{"formula": "orthorhombic Sc3Se2S", "sg": "Immm", "case": "+2% [001] uniaxial strain, lateral dimensions fixed", "xc": "DFT-LDA", "electronic DOS in a window of about ±0.2 eV centered on the Fermi energy [states/eV per atom]": 0.510, "total energy per atom referenced to zero strain [meV/atom]": 3.499, "uniaxial stress (+ tensile, − compressive) [GPa]": 2.955}
{"formula": "hexagonal MgGa", "sg": "P-6m2", "case": "(11-20) slab, film thickness 9.5 Å", "xc": "DFT (PBEsol)", "remark": "doubtful", "electronic DOS in a window of about ±0.2 eV centered on the Fermi energy [states/eV per atom]": 0.420}
{"formula": "HfNbMo2", "sg": "Pm", "xc": "r2SCAN meta-GGA", "electronic DOS in a window of about ±0.2 eV centered on the Fermi energy [states/eV per atom]": 0.919, "mean Fermi speed [10⁵ m/s]": 4.640, "orientationally averaged unscreened plasma frequency [eV]": 6.485, "direction-averaged ρλ [10⁻¹⁶ Ω m²]": 6.965}
{"formula": "orthorhombic Zr4N3", "sg": "Cmmm", "case": "-1.2% (001) biaxial strain", "xc": "OFR2", "electronic DOS in a window of about ±0.2 eV centered on the Fermi energy [states/eV per atom]": 0.389}
{"formula": "monoclinic NiAuZn3", "sg": "P2_1/m", "case": "(010) slab, film thickness 3.7 Å", "xc": "DFT (PBEsol)", "electronic DOS in a window of about ±0.2 eV centered on the Fermi energy [states/eV per atom]": 0.442}
{"formula": "rhombohedral Zn6InGa8", "sg": "R-3", "case": "(0001) slab, film thickness 9.4 Å", "xc": "HSEsol", "electronic DOS in a window of about ±0.2 eV centered on the Fermi energy [states/eV per atom]": 0.334}
{"formula": "orthorhombic VTa", "sg": "Cmmm", "xc": "OFR2", "electronic DOS in a window of about ±0.2 eV centered on the Fermi energy [states/eV per atom]": 1.682, "mean Fermi speed [10⁵ m/s]": 3.936, "orientationally averaged unscreened plasma frequency [eV]": 7.640, "direction-averaged ρλ [10⁻¹⁶ Ω m²]": 4.051}
{"formula": "tetragonal Sr2Pd4As3", "sg": "I-4m2", "case": "(100) slab, film thickness 4.3 Å", "xc": "HSE06 hybrid DFT", "remark": "doubtful", "electronic DOS in a window of about ±0.2 eV centered on the Fermi energy [states/eV per atom]": 0.544}
{"formula": "tetragonal Hf2NbAs", "sg": "P4/mmm", "xc": "HSE06 hybrid DFT", "electronic DOS in a window of about ±0.2 eV centered on the Fermi energy [states/eV per atom]": 0.392, "mean Fermi speed [10⁵ m/s]": 5.309, "Voigt–Reuss–Hill shear modulus [GPa]": 85.12, "isotropic Young's modulus in the Voigt–Reuss–Hill (VRH) scheme [GPa]": 213.4, "elastic stiffness c11 [GPa]": 252.3, "elastic stiffness c12 [GPa]": 115.4}
{"formula": "orthorhombic ordered Hf0.5Zr0.5BiS", "sg": "Imm2", "xc": "HSE06 hybrid DFT", "electronic DOS in a window of about ±0.2 eV centered on the Fermi energy [states/eV per atom]": 0.196}
{"formula": "cubic RuCu3", "sg": "Pm-3m", "xc": "DFT-LDA", "remark": "doubtful", "electronic DOS in a window of about ±0.2 eV centered on the Fermi energy [states/eV per atom]": 0.888, "mean Fermi speed [10⁵ m/s]": 2.785}
{"formula": "GaSe", "sg": "P63/mmc", "case": "started as NiAs type", "xc": "rev-vdW-DF2", "electronic DOS in a window of about ±0.2 eV centered on the Fermi energy [states/eV per atom]": 0.305, "mean Fermi speed [10⁵ m/s]": 7.655, "ΔE relative to P63/mmc [meV/atom]": 187.2}
{"formula": "Ca2Pd2Cu", "case": "(100) slab, thickness t ≈ 7 Å (ordered-cell indices)", "xc": "DFT (PBEsol)", "electronic DOS in a window of about ±0.2 eV centered on the Fermi energy [states/eV per atom]": 0.424}
{"formula": "tetragonal MgIr4Zn2Ga", "sg": "P4/mmm", "xc": "r2SCAN meta-GGA", "electronic DOS in a window of about ±0.2 eV centered on the Fermi energy [states/eV per atom]": 0.472}
{"formula": "trigonal Mg7In2", "sg": "P-31m", "case": "(10-11) slab, film thickness 8.1 Å", "xc": "WC", "electronic DOS in a window of about ±0.2 eV centered on the Fermi energy [states/eV per atom]": 0.425}
{"formula": "AuAs", "sg": "P-3m1", "case": "on the lattice of PtAs", "xc": "DFT (PBEsol)", "electronic DOS in a window of about ±0.2 eV centered on the Fermi energy [states/eV per atom]": 0.366, "mean Fermi speed [10⁵ m/s]": 8.592, "orientationally averaged unscreened plasma frequency [eV]": 6.922, "free-carrier plasma energy in the ab plane [eV]": 7.296, "intraband plasma frequency ω_p (E ∥ c) [eV]": 6.108, "direction-averaged ρλ [10⁻¹⁶ Ω m²]": 10.95}
{"formula": "rhombohedral copper germanate", "sg": "R3c", "xc": "r2SCAN+D3(BJ)", "electronic DOS in a window of about ±0.2 eV centered on the Fermi energy [states/eV per atom]": 0.418, "electron spin polarization in an energy window around E_F [%]": -100, "largest local magnetic moment (spin contribution) [μ_B]": 0.644}
{"formula": "monoclinic Ag2Te2Se", "sg": "C2/m", "case": "-3% (001) biaxial strain", "xc": "LAK", "electronic DOS in a window of about ±0.2 eV centered on the Fermi energy [states/eV per atom]": 0.466}
{"formula": "VCr2", "sg": "Cmcm", "case": "(010) surface, 6.1 Å film", "xc": "DFT (PBEsol)", "electronic DOS in a window of about ±0.2 eV centered on the Fermi energy [states/eV per atom]": 1.090}
{"formula": "hexagonal BaPt3Cu2", "sg": "P6/mmm", "case": "under uniaxial strain of -2.4% in the [0001] direction", "xc": "HSE06 hybrid DFT", "electronic DOS in a window of about ±0.2 eV centered on the Fermi energy [states/eV per atom]": 0.223, "total energy per atom referenced to zero strain [meV/atom]": 5.814, "uniaxial stress (+ tensile, − compressive) [GPa]": -4.371}
{"formula": "rhombohedral Ti2Au2C", "sg": "R-3m", "case": "(10-11) slab, film thickness 10.5 Å", "xc": "AM05", "electronic DOS in a window of about ±0.2 eV centered on the Fermi energy [states/eV per atom]": 0.557}
{"formula": "tetragonal MgSc5Ir4", "sg": "P4/mmm", "case": "(110) slab, film thickness 8.9 Å", "xc": "HISS", "electronic DOS in a window of about ±0.2 eV centered on the Fermi energy [states/eV per atom]": 0.572}
{"formula": "hexagonal Sn2GeN", "sg": "P6_3/mmc", "xc": "LAK", "electronic DOS in a window of about ±0.2 eV centered on the Fermi energy [states/eV per atom]": 0.337}
{"formula": "hexagonal CoMoAs2", "sg": "P6_3/mmc", "case": "(10-10) slab, film thickness 11.8 Å", "xc": "r2SCAN meta-GGA", "electronic DOS in a window of about ±0.2 eV centered on the Fermi energy [states/eV per atom]": 0.693}
{"formula": "monoclinic Ta2Mo", "sg": "C2/m", "xc": "rSCAN", "electronic DOS in a window of about ±0.2 eV centered on the Fermi energy [states/eV per atom]": 0.928, "mean Fermi speed [10⁵ m/s]": 4.840}
{"formula": "γ-TiAl", "sg": "P4/mmm", "case": "+1.5% shear strain between [110] and [001]", "xc": "v2-sregTM", "electronic DOS in a window of about ±0.2 eV centered on the Fermi energy [states/eV per atom]": 0.869, "mean Fermi speed [10⁵ m/s]": 3.778}
{"formula": "orthorhombic Lu2ZnSi2", "sg": "Immm", "xc": "HSE06 hybrid DFT", "electronic DOS in a window of about ±0.2 eV centered on the Fermi energy [states/eV per atom]": 0.467, "Voigt–Reuss–Hill shear modulus [GPa]": 64.48, "isotropic Young's modulus in the Voigt–Reuss–Hill (VRH) scheme [GPa]": 156.9, "Poisson's ratio from the Hill-averaged bulk and shear moduli": 0.216, "polycrystalline P-wave velocity [km/s]": 4.676, "transverse acoustic velocity v_T in polycrystalline form [km/s]": 2.813}
{"formula": "2H-NbS2", "sg": "P63/mmc", "xc": "revTPSS", "electronic DOS in a window of about ±0.2 eV centered on the Fermi energy [states/eV per atom]": 0.899}
{"formula": "tetragonal WMnPd4", "sg": "P4/mmm", "xc": "SCAN", "remark": "not the ground state", "electronic DOS in a window of about ±0.2 eV centered on the Fermi energy [states/eV per atom]": 0.474, "electron spin polarization in an energy window around E_F [%]": 3.67, "largest local magnetic moment (spin contribution) [μ_B]": 4.089}
{"formula": "SnGeSc2S5", "sg": "R3m", "xc": "rVV10", "electronic DOS in a window of about ±0.2 eV centered on the Fermi energy [states/eV per atom]": 0.190, "Voigt–Reuss–Hill shear modulus [GPa]": 17.68, "isotropic Young's modulus in the Voigt–Reuss–Hill (VRH) scheme [GPa]": 44.59, "elastic stiffness c11 [GPa]": 89.63, "elastic stiffness c12 [GPa]": 29.54, "elastic stiffness c13 [GPa]": 19.07}
{"formula": "Ti5Al2C3", "sg": "R-3m", "case": "-1% uniaxial strain along [11-20]", "xc": "HSE06 hybrid DFT", "electronic DOS in a window of about ±0.2 eV centered on the Fermi energy [states/eV per atom]": 0.226, "total energy per atom referenced to zero strain [meV/atom]": 1.492, "uniaxial stress (+ tensile, − compressive) [GPa]": -3.652}
{"formula": "tetragonal Ti4WCu3", "sg": "P4/mmm", "xc": "AM05", "electronic DOS in a window of about ±0.2 eV centered on the Fermi energy [states/eV per atom]": 1.372, "electron spin polarization in an energy window around E_F [%]": 0.15, "largest local magnetic moment (spin contribution) [μ_B]": 0.186}